When the (001) facet of NaSH (space group P2₁/m, monoclinic) is calculated with r²SCAN+rVV10, the surface ionization potential is 5.1 eV.